r²SCAN predicts that Ba$_2$KNb$_3$O$_{10}$ (Amm2, no. 38) has an energy relative to the most stable decomposition products of 38 meV atom⁻¹.